Simulation summary

HSE06 + spin-orbit coupling predicts that mobile holes (h⁺) in ZnO (space group P3m1) has a Seebeck coefficient (1e+18 cm⁻³ doping, 600 K) of 744 μV K⁻¹, a Seebeck coefficient (1e+19 cm⁻³ doping, 600 K) of 546 μV K⁻¹, a Seebeck coefficient (1e+20 cm⁻³ doping, 600 K) of 350 μV K⁻¹ and a Seebeck coefficient (1e+21 cm⁻³ doping, 600 K) of 166 μV K⁻¹.